- Fe2AlSi (P4/mmm), -3.6% biaxial strain in the (100) plane: DFT (LDA) minimum optical phonon frequency ω_min at the Γ point (imaginary modes negative) 235.5 1/cm
- SnI2 (C2/m), mobile electrons: HSE06 with spin–orbit coupling (S²σ/τ)_max at T = 300 K subject to abs(S) ≥ 100 μV/K 3.5 ×10¹⁰ W/(m K² s)